Computed values

[HSE06 with spin–orbit coupling] LiCaSb in Pnma, electrons: highest power factor over relaxation time (300 K) = 14 ×10¹⁰ W/(m K² s), highest power factor over relaxation time (600 K) = 34 ×10¹⁰ W/(m K² s), highest power factor over relaxation time (900 K) = 57 ×10¹⁰ W/(m K² s)
[HSE06 with spin–orbit coupling] Sr5Si2N6 in C2/c, holes: highest power factor over relaxation time (300 K) = 6.2 ×10¹⁰ W/(m K² s)